When trigonal Cu1 Pt2 [P-3m1, #164] is calculated with r²SCAN, the magnetic moment is 0.00 μB/formula unit. We ran r2SCAN+U on triclinic Cl8 Li2 Sn1 U1 [P-1, #2] and found that its net moment is 2.00 μB per formula unit. When tetragonal Cr1 Ga2 Rh4 Y1 [P4/mmm, #123] is calculated with r²SCAN, the total magnetic moment is 0.00 μB/formula unit. When CuGaSiP2S [P31] is calculated with r2SCAN+rVV10, the magnetic moment is 0.00 μB per formula unit. We ran GGA-PBEsol on Zn3HfTi2N6 [P3m1] and found that its total magnetic moment is 0.00 μB per formula unit. When rhombohedral C2 Eu3 Pt7 [R-3m, #166] is calculated with PBE+U (remark: another spin order may be lower), the net magnetic moment is 21.1 μB/formula unit. When monoclinic O7 Ru2 Zr1 [P21/c, #14] is calculated with r2SCAN+rVV10, the net moment is 0.00 μB per formula unit. We ran r2SCAN+rVV10 on trigonal Mg11(CN2)9(OH)2Cl2 [P-3m1, #164] and found that its net magnetic moment per formula unit is 0.00 μB. When GdWC2 [Pnma] is calculated with r²SCAN, the magnetic moment is 0.00 μB/formula unit. We ran r²SCAN on orthorhombic Co1 Nd1 Si2 [Cmcm, #63] (remark: 4f moments left out) and found that its net moment per formula unit is 0.00 μB. We ran r²SCAN on orthorhombic B4 Ta3 Zr1 [Pmm2, #25] and found that its total spin moment per formula unit is 0.00 μB. When cubic Ac1 Nb1 O3 [Pm-3m, #221] is calculated with r²SCAN, the net magnetic moment is 0.00 μB per formula unit.